bismuth oxyselenide in I4/mmm was studied in MS2, where its volume of the conventional unit cell equals 183.3 Å³ and its number of atoms in the cell equals 10. the molybdenum tungsten carbide MoWC2 in P-6m2 was studied in WC, where its unit cell volume equals 82.41 Å³, its number of formula units Z equals 2 and its volume per atom equals 10.30 Å³. the titanium germanide Ti5Ge3 in P63/mcm was studied in r2SCAN, where its unit cell volume (Z = 2) equals 256.5 Å³. Sn4SSeTe2 in P4mm was studied in PET-OMat-S (machine-learned potential), where its cell volume V equals 239.3 Å³ and its number of atoms in the cell equals 8. Within r2SCAN+rVV10, InSnSeI in P3m1 is found to have a conventional cell volume (4 atoms) of 132.6 Å³ and a volume per atom of 33.15 Å³. the sodium lanthanum ruthenium oxide NaLaRu2O6 in Imm2 was studied in PBEsol (remark: doubtful), where its unit cell volume (Z = 2) equals 229.0 Å³. intermetallic MgNi2In2 in P-3m1 was studied in r2SCAN, where its volume of the conventional unit cell equals 85.30 Å³ and its number of atoms in the cell equals 5. Mg8CoGa2 in C2/m was studied in r2SCAN, where its volume of the unit cell equals 432.7 Å³, its number of formula units Z equals 2 and its volume per atom equals 19.67 Å³.